formula, space group, method, result
TbRuGe, No. 62, DFT-r2SCAN, mean Bader basin volume (Tb) 16.7 Å³; mean Bader basin volume (Ru) 20.8 Å³; mean Bader basin volume (Ge) 18.5 Å³
Cs3Eu(AsO4)2, No. 11, DFT-r2SCAN, mean Bader basin volume (Cs) 34.2 Å³; mean Bader basin volume (Eu) 15.4 Å³; mean Bader basin volume (As) 7.6 Å³; mean Bader basin volume (O) 17.4 Å³
WCrFeAl, No. 216, DFT-r2SCAN, mean Bader basin volume (W) 17.9 Å³; mean Bader basin volume (Cr) 12.6 Å³; mean Bader basin volume (Fe) 14.5 Å³; mean Bader basin volume (Al) 7.1 Å³
Rb3K4NaBr8, R-3m, r2SCAN+rVV10, mean Bader basin volume (Rb) 28.4 Å³; mean Bader basin volume (K) 22.2 Å³; mean Bader basin volume (Na) 11.4 Å³; mean Bader basin volume (Br) 48.3 Å³
C12H7Br2N, No. 4, r2SCAN+rVV10, mean Bader basin volume (C) 10.2 Å³; mean Bader basin volume (H) 6.0 Å³; mean Bader basin volume (N) 14.0 Å³; mean Bader basin volume (Br) 35.3 Å³
CoPdTeO6, No. 163, r2SCAN+U, mean Bader basin volume (Co) 9.5 Å³; mean Bader basin volume (Pd) 10.8 Å³; mean Bader basin volume (Te) 8.6 Å³; mean Bader basin volume (O) 11.9 Å³
Mg3CuGa2, No. 72, DFT-r2SCAN, mean Bader basin volume (Mg) 7.2 Å³; mean Bader basin volume (Cu) 17.9 Å³; mean Bader basin volume (Ga) 34.7 Å³
Rh5Be7, No. 71, DFT-r2SCAN, mean Bader basin volume (Rh) 21.3 Å³; mean Bader basin volume (Be) 2.3 Å³